Sr4NiTaO8 [Cmmm] by r²SCAN+U => other spins edge below the valence band top 0.70 eV, other spins edge above the conduction band bottom 1.92 eV
Tl3GdBr6 [P2_1/c] by r²SCAN+rVV10 => other spins edge below the valence band top 0.07 eV, other spins edge above the conduction band bottom 0.53 eV
Cs2PaCl6 [P-3m1] by r²SCAN+rVV10 => other spins edge below the valence band top 3.13 eV, other spins edge above the conduction band bottom 0.39 eV
AgMn(PO4)2 [P-1] by r²SCAN+U => other spins edge below the valence band top 0.16 eV, other spins edge above the conduction band bottom 2.82 eV
C4H4CuO6 [P21212] by r²SCAN+rVV10 => other spins edge below the valence band top 0.43 eV, other spins edge above the conduction band bottom 2.59 eV
CoPt(NH3)4(C2O4)2·4H2O [I222] by r²SCAN+U+rVV10 => other spins edge below the valence band top 0.02 eV, other spins edge above the conduction band bottom 0.01 eV
K3AgF6 [P21/c] by r²SCAN => other spins edge below the valence band top 0.98 eV, other spins edge above the conduction band bottom 4.44 eV
Rb2AmP4O12 [I-4] by r²SCAN => other spins edge below the valence band top 5.66 eV, other spins edge above the conduction band bottom 0.11 eV
C32H28Br2CuN4 [P-1] by r²SCAN+rVV10 => other spins edge below the valence band top 0.29 eV, other spins edge above the conduction band bottom 1.77 eV
C10H12CuN4O6S2 [P-1] by r²SCAN+rVV10 => other spins edge below the valence band top 0.01 eV, other spins edge above the conduction band bottom 1.65 eV
Er3CrS6 [Pnnm] by r²SCAN => other spins edge below the valence band top 0.02 eV, other spins edge above the conduction band bottom 0.38 eV
V3OF11 [P1] by r²SCAN+U+rVV10 => other spins edge below the valence band top 0.22 eV, other spins edge above the conduction band bottom 0.09 eV
Rb2KCmF6 [P2_1/c] by r²SCAN => other spins edge below the valence band top 2.74 eV, other spins edge above the conduction band bottom 0.15 eV
cupric phosphate [P2_1/c] by r²SCAN+U => other spins edge below the valence band top 0.05 eV, other spins edge above the conduction band bottom 0.24 eV
C30H34Co2N4O8 [P-1] by r²SCAN+rVV10 => other spins edge below the valence band top 0.27 eV, other spins edge above the conduction band bottom 0.90 eV
K2Mn3(SO4)3(OH)2·2H2O [Cmc2_1] by r²SCAN+U => other spins edge below the valence band top 0.05 eV, other spins edge above the conduction band bottom 0.12 eV